Computed values

BaMg5As4 (P-3m1, no. 164); r²SCAN+rVV10; bulk modulus: 55 GPa
AgAlTe2 (I-42d, no. 122); r²SCAN with spin–orbit coupling; Seebeck coefficient S (undoped, DOS scattering, 900 K): -879 μV K⁻¹
MnSnO(PO4) (P-1, no. 2); hybrid DFT (HSE06); theoretical minimum direct energy gap: 2.43 eV; theoretical band gap including spin-orbit coupling: 2.33 eV
MgZrN2 (I41/amd); BEEF-vdW; ΔEf: -1.4 eV atom⁻¹
CaTa2O3(PO4)2 (C2/c, no. 15); DFT (r2SCAN); hole Fröhlich coupling constant: 6.02; average LO phonon energy: 79 meV
Mg2VSbO6 (R3, no. 146); DFT (r2SCAN); VB1–VB2 splitting in the spin channel of the VBM: 0.04 eV
ordered In0.875Al0.125Sb (F-43m, no. 216), Ge_Sb; the study of a defect (r²SCAN+rVV10, against HSE06's band edges); defect formation energy for a midgap Fermi level, minimized over the allowed atomic chemical potentials: 0.31 eV; E_form (lowest-energy defect site, midgap EF, growth conditions favouring the defect): 0.31 eV
KNaHgBr4 (P21/m); r²SCAN+rVV10; ΔE_hull: 57 meV/atom; crystal binding energy relative to isolated atoms: 2.52 eV atom⁻¹; crystal density: 4.35 g/cc; spin-orbit-corrected formation energy per atom: -1.268 eV atom⁻¹
PdSe (P42/m, no. 84); DFT (r2SCAN); stiffness coefficient c11: 146 GPa; stiffness coefficient c12: 80.3 GPa; stiffness coefficient c13: 79.5 GPa; stiffness coefficient c33: 163 GPa; stiffness coefficient c44: 16.2 GPa; stiffness coefficient c66: 31.2 GPa
ScRuSn4 (I4/mcm, no. 140); DFT (r2SCAN); plasma frequency: 2.38 eV; root mean square (RMS) electron velocity on the Fermi surface: 3.30 ×10⁵ m/s; interconnect figure of merit ρλ: 30.6 ×10⁻¹⁶ Ω m²; minimum unscreened plasma frequency: 2.26 eV; plasma frequency along the direction where it is highest: 2.61 eV; electrical resistivity times electron mean free path (ρ·λ) for transport along the best axis: 27.3 ×10⁻¹⁶ Ω m²
ZnScGaO4 (Imma, no. 74); DFT (r2SCAN); Zn-projected mean phonon frequency: 178 cm^-1; Sc-projected mean phonon frequency: 297 cm^-1; Ga-projected mean phonon frequency: 222 cm^-1; O-projected mean phonon frequency: 451 cm^-1
W3O8 (Pbam, no. 55); r²SCAN+U; stiffness coefficient c11: 367 GPa; stiffness coefficient c12: 136 GPa; stiffness coefficient c13: 54.7 GPa; stiffness coefficient c22: 259 GPa; stiffness coefficient c23: 33.8 GPa; stiffness coefficient c33: 762 GPa
AgAlSiS4 (I-4), at 300 K; DFT (r2SCAN); lattice contribution to the thermal conductivity along a within one grain of size 100 nm: 1.4 W/(m K); intragranular κ_lat along the b axis (grain size 100 nm): 1.4 W/(m K); lattice thermal conductivity along the c axis within a single 100 nm grain: 1.6 W/(m K)
AlGaPSb (Cc, no. 9); DFT (r2SCAN); hole effective mass (harmonic mean over directions): 0.234 m_0; maximum zone-centre vibrational frequency of the computational cell: 425.4 cm^-1; enthalpy of mixing ΔH_mix from the I-42d end members Al2PSb and Ga2PSb: 3.359 meV/atom
MgTiPd6 (P4/mmm, no. 123); DFT (r2SCAN); ρλ product along the least favorable axis: 14.3 ×10⁻¹⁶ Ω m²
ZnNi2F6 (P42/mnm, no. 136); r²SCAN+U; vib. free energy (50 K): 52 meV/atom; vib. free energy (100 K): 50 meV/atom; vib. free energy (200 K): 40 meV/atom; vib. free energy (298 K): 21 meV/atom; vib. free energy (600 K): -77 meV/atom; vib. free energy (1000 K): -265 meV/atom
YbRh2 (Fd-3m, no. 227); DFT (r2SCAN); B: 157 GPa
In2Al4AsSb5 (P1), neutral Al vacancy (site 4 of 4), 24-atom cell, from the pure elements; PBEsol+D3 (remark: doubtful: it includes the strain energy of another functional's geometry); formation energy E_f: 2.4 eV
KCa2PuO6 (R3, no. 146); r²SCAN+U; spin splitting between the valence band edges: 0.04 eV; opposite-spin conduction band edge above the CBM: 0.23 eV
Ac2ZnTiO6 (P4mm); DFT (r2SCAN); NN Ti–O separation: 1.91 Å; NN Zn–O separation: 1.98 Å; NN Ac–O separation: 2.77 Å
Ba3Ag3InTe6 (Cmc21, no. 36); r²SCAN+rVV10; shear modulus μ: 17.1 GPa; modulus of elasticity: 44.1 GPa; ν: 0.29; crystal density: 6.27 g/cc; B: 33.6 GPa; universal anisotropy index (5G_V/GR + KV/KR − 6): 0.39
K4GeSe4 (Pnma); r²SCAN+rVV10; lowest zone-center optical phonon frequency: 31 cm^-1; highest Γ-point phonon frequency including LO–TO splitting: 297 cm^-1; reciprocal effective permittivity for polarons (1/ε∞ − 1/ε0): 0.1441
BaBi2B4O10 (P21/c); r²SCAN shifted to the HSE06 gap; zero-frequency electronic refractive index: 1.96; ion-clamped dielectric constant: 3.83; refractive index at a wavelength of 589 nm: 2.00; long-wavelength birefringence: 0.041; double refraction for 589 nm light: 0.046; Abbe value: 34
CoPd2Pt (P4/mmm, no. 123); DFT (r2SCAN); ε2^inter(3 eV): 12; ε2^inter(5 eV): 4.8